Simulation summary

[MACE-MPA-0 (machine-learned potential)] Hf6Rh8NiPt [I4/mmm]: conventional cell volume (32 atoms) = 522.4 Å³, volume per atom = 16.32 Å³
[r2SCAN] monoclinic Hf2O9P2 [C2/m]: conventional cell volume (Z = 2) = 338.5 Å³
[r²SCAN+rVV10] monoclinic Cs4S7Ti2 [C2]: volume of the unit cell (26 atoms) = 768.6 Å³
[HSE06] rhombohedral Ba3Pd8Pt [R-3m]: unit cell volume (hexagonal axes, Z = 3) = 735.5 Å³
[r2SCAN] triclinic Bi24O37 [P1]: unit-cell volume (Z = 1) = 1046 Å³
[PET-MAD-S 1.6 (machine-learned potential)] monoclinic Ag2S3Se [Cc]: unit-cell volume = 549.6 Å³, number of formula units Z = 4
[r2SCAN] hexagonal IrLiP2 [P6_3/mmc]: volume of the conventional unit cell (Z = 2) = 110.4 Å³
[PBE] tetragonal N2TiZr [P4/mmm]: cell volume (4 atoms) = 44.02 Å³
[r²SCAN+rVV10] cubic NiSe [F-43m]: unit cell volume = 145.7 Å³, number of formula units Z = 4, volume per atom = 18.21 Å³
[HSE06] rhombohedral Al3LaPt4 [R-3m]: volume of the conventional unit cell (hexagonal axes) = 423.6 Å³, number of formula units Z = 3, volume per atom = 17.65 Å³
[PBEsol] Cs2PdI6 [Fm-3m]: conventional cell volume = 1395 Å³, number of atoms in the cell = 36
[r2SCAN] tetragonal AlRu2Ta [P4/mmm]: cell volume V = 58.18 Å³, number of formula units Z = 1
[r²SCAN+D4] S6Cl2 [C2]: unit cell volume (16 atoms) = 454.9 Å³
[r²SCAN+rVV10] orthorhombic As2GeNa2 [Ibam]: volume of the unit cell = 494.2 Å³, number of formula units Z = 4, volume per atom = 24.71 Å³
[Stillinger-Weber (force field)] Hg6S2TeSe3 [P1]: conventional cell volume = 335.0 Å³, number of formula units Z = 1
[EAM (force field)] tetragonal NiPd2Ti [P4/mmm]: unit cell volume = 59.23 Å³, number of formula units Z = 1
[PBE] hexagonal antiperovskite Ba3BiN: unit-cell volume = 348.8 Å³, number of atoms in the cell = 10, volume per atom = 34.88 Å³
[r2SCAN] monoclinic BaCaCd4Sr2 [Pm]: cell volume = 306.6 Å³, number of formula units Z = 1, volume per atom = 38.32 Å³
[r2SCAN] orthorhombic C4RuSc3 [Immm]: conventional cell volume = 184.6 Å³, number of atoms in the cell = 16
[r²SCAN+rVV10] 1T-SiTe2 [P-3m1]: conventional cell volume = 83.86 Å³, number of formula units Z = 1
[r2SCAN] LiTiO2 [Fd-3m]: conventional cell volume (64 atoms) = 577.3 Å³
[AM05] tetragonal IrRuSi4 [P4/mmm]: unit-cell volume (Z = 1) = 89.80 Å³, volume per atom = 14.97 Å³
[PET-OMAD-S+D3(BJ) (machine-learned potential)] monoclinic Ag2HgS3SnTe [Cm]: unit cell volume (Z = 2) = 392.5 Å³
[PBEsol] rhombohedral Ga5PSb4 [R3m]: cell volume V (hexagonal axes) = 804.0 Å³, number of atoms in the cell = 30